Calculated properties

Compound; Symmetry; Case; Method; Work function [eV]
nickel gallium arsenide (Ni₂GaAs); P2₁/c, monoclinic; (210) slab, spin polarization neglected; r2SCAN meta-GGA; 4.62
Sc₃ThTiCN₄(100) slab; C2/m, monoclinic; -; r2SCAN meta-GGA; 1.75
MgPd₃Al₂ intermetallic; P4/mmm, tetragonal; (001) slab, half a plane of Mg termination above Pd; r2SCAN meta-GGA; 3.19
DyAu₃Al₇ intermetallic; R-3c, rhombohedral; (10-11) slab, Al termination above AuAl; r2SCAN meta-GGA; 4.19